When BeO (P63mc) is measured, the band gap is 10.5 eV (300 K, average over anisotropy). rSCAN predicts that bromellite (beryllium oxide) has a calculated bandgap energy of 8.49 eV.